Task: estimate the PET-OMAD-S (machine-learned potential) result for YGa3Al2N6 in Cm.
Answer: unit-cell volume 288.1 Å³ and number of formula units Z 2

Task: estimate the r2SCAN+rVV10 result for BaPu₂Se₄ in Cmcm.
Answer: unit cell volume 850.1 Å³ and number of formula units Z 4

Q: What does r2SCAN give for alpha-uranium trioxide in P-3m1?
A: The unit-cell volume (4 atoms) is 51.16 Å³ and the volume per atom is 12.79 Å³.

Q: What does optPBE-vdW give for zirconium triselenide in P2₁/m?
A: The volume of the unit cell (8 atoms) is 201.2 Å³.

Q: What does PET-OMAD-S (machine-learned potential) give for TaWN2 in P-6m2?
A: The conventional cell volume is 41.48 Å³, the number of formula units Z is 1 and the volume per atom is 10.37 Å³.

Task: estimate the r2SCAN result for BeCMg in P6₃/mmc.
Answer: unit-cell volume 57.00 Å³ and number of atoms in the cell 6

Task: estimate the PET-OMAD-S (machine-learned potential) result for As₃NaZn₄ in P4/mmm.
Answer: volume of the conventional unit cell 159.1 Å³ and number of atoms in the cell 8

Task: estimate the r2SCAN+U+rVV10 result for Cl₁₇PW₆ in C2.
Answer: unit cell volume 1131 Å³ and number of atoms in the cell 48

Q: What does HSE06 give for Pd4PtAg4 in I4/mmm?
A: The unit cell volume (Z = 2) is 288.1 Å³ and the volume per atom is 16.01 Å³.

Task: estimate the PBEsol result for As₂In₄NP in P-42m.
Answer: unit cell volume (8 atoms) 190.7 Å³ and volume per atom 23.84 Å³

Task: estimate the MACE-MPA-0+D3(BJ) (machine-learned potential) result for InGaN2 in R3m.
Answer: unit-cell volume (hexagonal axes, 12 atoms) 161.9 Å³ and volume per atom 13.49 Å³

Q: What does PBEsol give for beta-tin silicon in I4₁/amd?
A: The unit-cell volume is 60.39 Å³ and the number of atoms in the cell is 4.

Task: estimate the SevenNet-0 (machine-learned potential) result for VB in Pnma.
Answer: unit-cell volume 73.34 Å³ and number of formula units Z 4

Q: What does GFN1-xTB (tight binding) give for rhombohedral tungsten disulfide?
A: The cell volume (hexagonal axes, Z = 3) is 152.5 Å³.

Q: What does GFN1-xTB (tight binding) give for CGeSi₂ in C2/m (remark: doubtful: a label or description may not fit the structure that was computed)?
A: The cell volume V is 141.6 Å³ and the number of atoms in the cell is 8.

Task: estimate the PBE+U result for Ca2CdCr3O9 in P21/m.
Answer: cell volume (Z = 2) 329.4 Å³ and volume per atom 10.98 Å³

Q: What does PET-MAD-S 1.6 (machine-learned potential) give for Nb2SnGeO8 in Cmm2?
A: The unit-cell volume is 293.2 Å³ and the number of formula units Z is 2.

Q: What does MACE-MPA-0 (machine-learned potential) give for Ag₂PdPt in P4/mmm?
A: The unit cell volume is 66.46 Å³ and the number of formula units Z is 1.

Q: What does PBE+D3(BJ) give for IN₂PTa₂ in Pc?
A: The unit cell volume (Z = 2) is 231.7 Å³.

Q: What does r2SCAN give for Rb3Y(BO3)2 in P-3m1?
A: The conventional cell volume is 192.7 Å³ and the number of formula units Z is 1.

Task: estimate the r2SCAN result for Au₂GaInS₄ in I-4.
Answer: volume of the unit cell 362.1 Å³ and number of formula units Z 2

Task: estimate the r2SCAN+rVV10 result for Cd₃Cs₂S₄ in Ibam.
Answer: conventional cell volume (36 atoms) 1041 Å³ and volume per atom 28.92 Å³

Task: estimate the PET-OMAD-S (machine-learned potential) result for Al₃In₄N₇ in R3m.
Answer: volume of the conventional unit cell (hexagonal axes, 42 atoms) 449.8 Å³ and volume per atom 10.71 Å³

Q: What does PET-OMAD-S (machine-learned potential) give for SnS2 in P42/mnm?
A: The cell volume (6 atoms) is 139.3 Å³.